Simulation summary

| Formula | Space group | System | Method | Remark | Deepest defect energy level (above the VBM or below the CBM, whichever is closer) [eV] |
|---|---|---|---|---|---|
| monoclinic As3 Ca1 Sr1 Zn2 | C2/m | point defect Mg_i | a hydrogen-like model (on r2SCAN's band mass) | a hydrogen-like estimate | 0.04 |